Calculated properties

| crystal | theory | remark | calculated bandgap energy with band tails included [eV] |
|---|---|---|---|
| amorphous Si92Ti8 oxynitride with 33% N | HSE | a learned potential made the glass | 3.488 |
| melt-quenched amorphous Si0.75Al0.16Y0.09O1.88 | HSE | a learned potential made the glass | 5.873 |
| amorphous (SiO2)0.6(SrO)0.4 | HSE | a learned potential made the glass | 5.492 |